First-principles data

With PBEsol, we obtain for zinc-blende AlAs (F-43m) a cell volume (Z = 4) of 183.4 Å³.
With r2SCAN, we obtain for K₃NaPb₄O₆ (R3) a unit-cell volume (hexagonal axes, 42 atoms) of 861.4 Å³.